First-principles data

DFT-r2SCAN run on CuOsO4 (I41md, No. 109) finished: cell volume V = 248.2 Å³, number of formula units Z = 4, volume per atom = 10.34 Å³
r2SCAN+U run on MnVO4 (Imma, No. 74) finished: unit cell volume (Z = 4) = 253.2 Å³
PET-OMat-S (machine-learned potential) run on YIr2B2C (I4/mmm, No. 139) finished: unit cell volume (Z = 2) = 151.9 Å³
DFT-r2SCAN run on LaRhIrGe2 (P4/nmm, No. 129) finished: unit cell volume = 187.0 Å³, number of formula units Z = 2, volume per atom = 18.70 Å³
PET-MAD-S 1.6 (machine-learned potential) run on ZnGeN2 (R3m, No. 160) finished: unit cell volume (hexagonal axes, Z = 3) = 138.3 Å³
DFT-PBE run on Ho3Au4 (R-3, No. 148) finished: cell volume V (hexagonal axes, Z = 6) = 938.3 Å³
vdW-DF2 run on InAl3N3As (R3m, No. 160) finished: volume of the unit cell (hexagonal axes, Z = 3) = 369.6 Å³, volume per atom = 15.40 Å³
DFT-PBEsol run on Cu2Ag2Zn (I4/mmm, No. 139) finished: conventional cell volume (10 atoms) = 138.7 Å³, volume per atom = 13.87 Å³
DFT-r2SCAN run on Ti13Nb2Al3Sb9 (P63/mcm) finished: unit-cell volume (Z = 2) = 971.5 Å³
DFT-r2SCAN run on K2HgZnF6 (Fm-3m) finished: unit cell volume = 624.4 Å³, number of atoms in the cell = 40
PET-MAD-S 1.6+D3(BJ) (machine-learned potential) run on LiYBr4 (C2/m, No. 12) finished: unit cell volume (Z = 2) = 349.8 Å³
DFT-r2SCAN run on VMoN2 (P63/mmc, No. 194) finished: volume of the conventional unit cell (8 atoms) = 73.68 Å³
r2SCAN+rVV10 run on AgZnGaS3 (Cm) finished: unit cell volume (Z = 2) = 247.1 Å³, volume per atom = 20.59 Å³
DFT-r2SCAN run on Zr5In3 (Cmmm, No. 65) finished: volume of the unit cell (16 atoms) = 356.3 Å³, volume per atom = 22.27 Å³
PBE+U run on Co3VAlO6 (Cm, No. 8) finished: unit cell volume = 251.9 Å³, number of atoms in the cell = 22
OFR2 run on VZrCrRu (P4mm, No. 99) finished: unit cell volume = 58.75 Å³, number of formula units Z = 1, volume per atom = 14.69 Å³